We ran r2SCAN meta-GGA on LuCu (space group Pm-3m) and found that its volume of the conventional unit cell is 38.00 Å³ and its number of atoms in the cell is 2.

We ran MACE-MPA-0 (machine-learned potential) on TiFeO3 (space group R3c, no. 161) and found that its volume of the conventional unit cell (hexagonal axes, 30 atoms) is 331.0 Å³.

We ran SCAN on Heusler Rh2MnGe (space group Fm-3m, no. 225) and found that its volume of the conventional unit cell (Z = 4) is 217.1 Å³.

When GeSb2Te4 (space group I-4m2, no. 119) is calculated with DFT (PBEsol), the volume of the conventional unit cell is 429.5 Å³ and the number of atoms in the cell is 14.